DFT results

formula  symmetry  functional  remark  result
Ga₄CaO₇  Pmn2₁, #31  r2SCAN  -  maximum phonon wavenumber 803 cm⁻¹; highest Γ-point LO phonon wavenumber 803 cm⁻¹; ⟨ωph⟩ 368 cm⁻¹; Debye temperature from the first moment of the phonon density of states 705 K; maximum phonon gap 86 cm⁻¹; vibrational energy at 0 K 68.4 meV per atom
Sr2MnO4  I4/mmm  r²SCAN+U  -  maximum phonon wavenumber 783 cm⁻¹; highest Γ-point LO phonon wavenumber 695 cm⁻¹; ⟨ωph⟩ 316 cm⁻¹; Debye temperature from the first moment of the phonon density of states 606 K; maximum phonon gap 0 cm⁻¹; vibrational energy at 0 K 58.7 meV per atom
ZnRhZr₄  P4/mmm, #123  r2SCAN  -  maximum phonon wavenumber 232 cm⁻¹; ⟨ωph⟩ 140 cm⁻¹; Debye temperature from the first moment of the phonon density of states 268 K; maximum phonon gap 0 cm⁻¹; vibrational energy at 0 K 26.0 meV per atom; constant-volume specific heat (Cv, 298 K) 0.269 J g⁻¹ K⁻¹
antifluorite Mg₂C  -  r2SCAN  -  maximum phonon wavenumber 580 cm⁻¹; highest Γ-point LO phonon wavenumber 580 cm⁻¹; ⟨ωph⟩ 344 cm⁻¹; Debye temperature from the first moment of the phonon density of states 660 K; maximum phonon gap 0 cm⁻¹; vibrational energy at 0 K 64.0 meV per atom
IrInBa₂O₆  Fm3̄m, #225  r2SCAN  has imaginary modes; may be too low, without LO-TO splitting  maximum phonon wavenumber 771 cm⁻¹
Zn3P2S8  P-4n2  r2SCAN  -  maximum phonon wavenumber 629 cm⁻¹; highest Γ-point LO phonon wavenumber 629 cm⁻¹; ⟨ωph⟩ 256 cm⁻¹; Debye temperature from the first moment of the phonon density of states 491 K; maximum phonon gap 51 cm⁻¹; vibrational energy at 0 K 47.6 meV per atom